- monoclinic Cs₄AuBi₃ (P2₁, no. 4): r²SCAN+rVV10 atomic volume 47 Å3/atom
- CsPbF3 (Pna21): DFT (r2SCAN) calculated density 5.95 g/cm^3, cohesive energy (E_coh) 3.93 eV atom⁻¹ [expt.: CsPbF3 (Pm-3m): density 6 g/cm³]